[r2SCAN + spin-orbit coupling] TeSe4 (space group Cc, no. 9), hole transport (remark: The undoped crystal's own electrons and holes change the coefficient by 10 μV/K or more up to 10¹⁸ per cm³ at 600 K and up to 10¹⁹ at 900 K, and the second set's often at heavier doping and lower temperature too. Those values hang on the gap, and on giving electrons and holes the same relaxation time. r2SCAN usually makes a gap too narrow. HSE06 gives these bands a gap of 1.09 eV): (S²σ/τ)_max at T = 300 K = 9.9 ×10¹⁰ W/(m K² s), (S²σ/τ)_max at T = 600 K = 18 ×10¹⁰ W/(m K² s), (S²σ/τ)_max at T = 900 K = 24 ×10¹⁰ W/(m K² s)